We ran r²SCAN with HSE06 band edges on a VPt/AlGaN$_2$(10$\bar{1}$0) Schottky contact (remark: this method failed its lab check) and found that its barrier height Φ$_{Bn}$ is 1.99 eV and its barrier height Φ$_{Bp}$ is 2.19 eV.